Simulation summary

formula & space group & theory & ⟨ε$_2$^inter⟩ (800–2500 nm) \\
\hline
MgHf$_2$ZrN & P4/mmm, #123 & r²SCAN & 23 \\